First-principles data

PBEsol run on Al2PSb (I-42d) finished: volume of the conventional unit cell = 389.8 Å³, number of formula units Z = 4
r2SCAN run on MgSn (Pm-3m) finished: unit cell volume (2 atoms) = 47.63 Å³
r2SCAN run on Sr3Cu2Sn7 (Cmmm) finished: unit cell volume (Z = 2) = 637.4 Å³
OFR2 run on Ti3Nb (Amm2) finished: cell volume V (Z = 2) = 136.8 Å³
r2SCAN run on VRh (Cmcm) finished: unit cell volume (Z = 8) = 215.1 Å³
PBEsol run on Sc4AlB4N3 (R-3m) finished: unit cell volume (hexagonal axes, Z = 6) = 756.0 Å³, volume per atom = 10.50 Å³
r2SCAN run on BiSbSe3 (P21/m) finished: unit-cell volume (10 atoms) = 307.9 Å³
AM05 run on GaSb4P2As3 (I-4m2) finished: conventional cell volume = 547.9 Å³, number of formula units Z = 2, volume per atom = 27.40 Å³